First-principles data

When Bi$_4$I$_2$Ru (I4/m) is calculated with r2SCAN, the Frohlich mass (hole) is 6.9 m_0 and the electron Fröhlich mass is 0.93 m_0.
When InS (Pnnm) is calculated with r2SCAN, the Frohlich mass (hole) is 0.62 m_0 and the electron Fröhlich mass is 0.40 m_0.